Compound & Space group & System & Functional & Remark & Result \\
\hline
NbTa2AsP2 & Amm2 & -1% uniaxial strain along [001] & DFT (PBEsol) & - & density of states N(E) averaged over approximately EF ± 0.2 eV 0.166 states/eV per atom; E_strain 1.109 meV/atom; applied uniaxial stress (σ > 0 for tension) -2.155 GPa \\
Sr4Se3S & P4/mmm & N_Se center, site 2g at 0 0 0.25 & hybrid DFT (HSE06) & - & (+1/0) CTL above the VBM 0.57 eV; (+1/0) CTL below the CBM 2.53 eV; (0/-1) CTL above the VBM 1.56 eV; (0/-1) CTL below the CBM 1.55 eV \\
Al2MgSr8 & Immm & - & DFT (r2SCAN) & - & average partial charge on strontium by Bader partitioning 0.99 e; average partial charge on magnesium by Bader partitioning -2.28 e; average partial charge on aluminum by Bader partitioning -2.84 e \\
2H-MoS2 & - & nearest-neighbor H_i–H_i pair & DFT (r2SCAN) & - & association energy ((H_i-H_i)^{×} from H_i^{×} + H_i^{×}, positive means attraction) 2.17 eV \\
Co2PdPt9 & P4/mmm & - & DFT (r2SCAN) & - & Fermi-level density of states 0.85 per eV per atom \\
Pt3Ni & Pmmn & - & DFT (r2SCAN) & - & Ni 3d partial density of states at the Fermi level per eV per Ni atom 1.24; Pt 5d partial density of states at the Fermi level per eV per Pt atom 1.02 \\
BaLi2Cl4 & I-42d & - & r2SCAN+rVV10 & - & calculated electronic band gap 6.2 eV \\
Ge5SSeTe3 & Cm & +1% biaxial strain in the (001) plane & DFT (PBEsol) & - & V/N 24 Å³/atom \\
huebnerite WMnO4 & - & - & r2SCAN+U & - & average partial charge on manganese by Bader partitioning 1.63 e; average partial charge on tungsten by Bader partitioning 3.16 e; average partial charge on oxygen by Bader partitioning -1.20 e \\
ZnNiY2Si2 & Pmm2 & - & DFT (r2SCAN) & - & line resistivity at 8 nm linewidth and 300 K (square cross-section, r2SCAN with any spin-orbit coupling correction) 35.9 μΩ·cm; Drude relaxation time at 300 K (r2SCAN, with any spin-orbit correction) 10.9 fs; phonon contribution to the resistivity at 77 K from Ziman's formula with the r2SCAN functional and any spin-orbit coupling (SOC) correction 4.43 μΩ·cm; r²SCAN intraband plasma frequency with spin-orbit coupling correction, if any 3.85 eV; temperature coefficient of the phonon-limited resistivity at 300 K (r2SCAN, with any spin-orbit correction) 0.371 % per K; r2SCAN electrical resistivity anisotropy ratio (max/min, including any SOC correction) 1.72 \\
In2La2BaSe7 & Pbam & - & r2SCAN+D3 & - & V/N 28 Å³/atom \\
AuLi2PS4 & I-4 & - & r2SCAN shifted to the HSE06 gap & - & refractive index extrapolated to infinite wavelength 2.34; ion-clamped dielectric constant 5.45; n(589 nm) 2.46; optical birefringence (λ → ∞) 0.094; birefringence at a wavelength of 589 nm 0.130; Abbe coefficient 13 \\
Ta2Sr4O9 & P63/m & vanadium-on-Ta substitution & r2SCAN with HSE06 band edges & further charges may be stable & ZPL (h⁺ capture at q = -1) 3.99 eV; relaxation energy for hole capture in charge state -1 1.04 eV; average phonon energy ⟨ħω⟩ for hole trapping at a defect of charge -1 73 meV; lower-bound estimate of the Huang–Rhys parameter S for hole trapping in charge state -1 14.3; classical NMP hole-capture barrier (initial charge state -1) 2.08 eV; emission maximum assuming radiative hole capture by a center of charge -1 2.95 eV \\
Ti13Sn3 & Pm & - & DFT (r2SCAN) & - & magnetization M 0.0 Bohr magnetons per atom \\
CH6ClNO & Pbcm & - & r2SCAN+rVV10 & - & splitting of the top two valence bands 0.02 eV \\
ZnRh2Ba & R-3m & - & DFT (PBEsol) & - & V/N 23 Å³/atom \\
10H-ZnS & P63mc & electrons & r2SCAN + SOC & - & Seebeck coefficient at 900 K and a carrier concentration of 1e+18 cm⁻³ -438 uV/K; Seebeck coefficient at 900 K and a carrier concentration of 1e+19 cm⁻³ -245 uV/K; Seebeck coefficient at 900 K and a carrier concentration of 1e+20 cm⁻³ -89 uV/K \\
AuF4 & Fdd2 & - & DFT (r2SCAN) & without LO-TO splitting & highest-frequency Γ mode without LO–TO splitting 636 cm⁻¹ \\
amorphous Si70Y16B14 oxide & - & - & r2SCAN with HSE06's shift & a learned potential made the glass & calculated E_Tauc 7.021 eV; n at 633 nm 1.542 \\
Mn2O(PO4) & Pnnm & - & r2SCAN+U shifted to the HSE06 gap & - & calculated absorption threshold measured from the band-gap energy 0.00 eV; photon energy at which the direct absorption coefficient reaches 10 μm⁻¹ 1.82 eV; absorption coefficient at 589 nm from direct transitions 18 per μm; maximum theoretical PV efficiency for a 0.5-micrometer-thick absorber (direct absorption only) 24.9 % \\
CaBi2O6 & P-31m & -0.5% biaxial strain in the (0001) plane & DFT (PBEsol) & - & lowest Γ-point phonon frequency excluding acoustic modes (imaginary reported as negative) 71.23 cm⁻¹ \\
Nb4Cu4AgRb2Cs8AsTe20 & C2 & - & r2SCAN+rVV10 & - & V/N 38 Å³/atom \\
spinel CdGa2O4 & Fd-3m & at 4 GPa & DFT (PBEsol) & - & V/N 11 Å³/atom \\
Zn4AuY5 & P4/mmm & - & DFT (r2SCAN) & - & λ at the reflectance dip 400 nm; reflectance at the dip minimum 44 % \\